Within DFT-r2SCAN, Sr₃Ga₅ (space group Cmcm) is found to have a formation energy relative to the convex hull of 33 meV atom⁻¹, a cohesive energy of the solid of 2.99 eV atom⁻¹, a density of states at the Fermi energy of 0.27 per eV per atom, a bare Sommerfeld coefficient of 5.04 mJ/(mol K²) and a volumetric mass density of 5.04 g/cm3.
MnN₂Se₂ (space group C2/m) was studied in r2SCAN+rVV10, where its formation energy relative to the convex hull equals 20 meV atom⁻¹, its cohesive energy of the solid equals 4.10 eV atom⁻¹, its density of states at the Fermi energy equals 0.07 per eV per atom, its bare Sommerfeld coefficient equals 0.80 mJ/(mol K²) and its volumetric mass density equals 3.80 g/cm3.
Within DFT-r2SCAN, Ca₂MgTcO₆ (space group P2₁/c) is found to have a formation energy relative to the convex hull of 0.0 meV atom⁻¹, a cohesive energy of the solid of 5.52 eV atom⁻¹, a density of states at the Fermi energy of 0.16 per eV per atom, a bare Sommerfeld coefficient of 3.8 mJ/(mol K²) and a volumetric mass density of 4.35 g/cm3.
Fe₅Al₃ (space group Im3̄m) was studied in DFT-r2SCAN, where its formation energy relative to the convex hull equals 101 meV atom⁻¹, its cohesive energy of the solid equals 4.39 eV atom⁻¹, its density of states at the Fermi energy equals 0.78 per eV per atom, its bare Sommerfeld coefficient equals 14.80 mJ/(mol K²) and its volumetric mass density equals 5.99 g/cm3.